At the r2SCAN+rVV10 level, C<sub>22</sub>H<sub>32</sub>N<sub>8</sub>O<sub>10</sub>PtS<sub>4</sub> (space group P-1, No. 2) shows a volume of the unit cell (77 atoms) of 739.2 Å³ and a volume per atom of 9.600 Å³.
According to r²SCAN, Au2Sb (space group P63/mmc) has a conventional cell volume (Z = 2) of 131.2 Å³.
At the rev-vdW-DF2 level, AuB (space group I4/mmm, No. 139) shows a volume of the conventional unit cell (Z = 4) of 115.4 Å³.
At the r²SCAN level, AlGa<sub>3</sub>B<sub>2</sub>P<sub>6</sub> (space group Cm, No. 8) shows a unit cell volume of 412.2 Å³ and a number of formula units Z of 2.